CrRh6Zn (P4/mmm) by r2SCAN -> average Cr Bader charge 1.05 e, average Rh Bader charge -0.26 e, average Zn Bader charge 0.52 e
Si2BAs (I-42d), (101) surface, ending in half a plane of Si over As by r2SCAN -> average surface formation energy 1.50 J m-2, mean tensile surface stress averaged over in-plane directions 2.8 N/m
Hf2V3Pt (R-3m), +1.5% uniaxial strain parallel to [0001] by r2SCAN -> near-Fermi-level density of states (DOS, window half-width ≈ 0.2 eV) 0.755 states/eV per atom, E_strained − E_unstrained 2.455 meV atom⁻¹, uniaxial tensile stress (negative in compression) 3.467 GPa
β-HgS (F-43m) by r2SCAN+rVV10 -> vibrational free energy at 50 K 24 meV atom⁻¹, vibrational free energy at 100 K 15 meV atom⁻¹, vibrational free energy at 200 K -16 meV atom⁻¹, vibrational free energy at 298 K -58 meV atom⁻¹, vibrational free energy at 600 K -229 meV atom⁻¹, vibrational free energy at 1000 K -515 meV atom⁻¹
C12H17N3O2S (Pc) by r2SCAN+rVV10 -> energy separation between the two highest valence bands 0.00 eV
LiSr2Pt2Al (Ibam) by r2SCAN -> size of the Sr NMR quadrupolar coupling CQ 11.2 MHz, highest Sr NQR frequency 1.85 MHz
BaSr2RhO5 (Immm) by PBEsol -> magnetic moment 0.00 μB/atom
Ti3RhN (Cmcm) by r2SCAN -> formation energy -1.21 eV per atom